Task: estimate the a learned potential, Reuss's bound at 300 K, on a structure that the potential relaxed and DFT didn't result for Ge4La2Rh3 in No. 63.
Answer: Reuss bulk modulus at 300 K by a learned potential 123.5 GPa

Task: estimate the PET-OMAD, Reuss's bound at 300 K (on a structure that the potential relaxed and DFT didn't) result for niobium tin carbide MAX phase.
Answer: Reuss bulk modulus at 300 K by a learned potential 152 GPa
Experiment gives it a bulk modulus of 180 GPa (MAX phase).

Q: What does a learned potential, Reuss's bound at 300 K, on a structure that the potential relaxed and DFT didn't give for Nb5Ga4 in P63/mcm?
A: The Reuss bulk modulus at 300 K by a learned potential is 164.7 GPa.

Q: What does a learned potential, Reuss's bound at 300 K, on a structure that the potential relaxed and DFT didn't give for BaCu4Sb12 in Im-3?
A: The Reuss bulk modulus at 300 K by a learned potential is 63.2 GPa.

Task: estimate the a learned potential, Reuss's bound at 300 K, on a structure that the potential relaxed and DFT didn't result for B2Ir5SiZn2 in No. 127.
Answer: Reuss bulk modulus at 300 K by a learned potential 264.9 GPa

Q: What does a learned potential, Reuss's bound at 300 K, on a structure that the potential relaxed and DFT didn't give for H-phase AlCTi2?
A: The Reuss bulk modulus at 300 K by a learned potential is 139.7 GPa.
Experimentally, it has a bulk modulus of 139.6 GPa (polycrystal, 298 K, resonant ultrasound spectroscopy).